DFT-PBEsol run on KHTeO3 (space group P-1) finished: conventional cell volume = 192.4 Å³, number of atoms in the cell = 12
DFT-PBEsol run on Al2GaInP4 (space group Pmm2) finished: conventional cell volume = 171.8 Å³, number of formula units Z = 1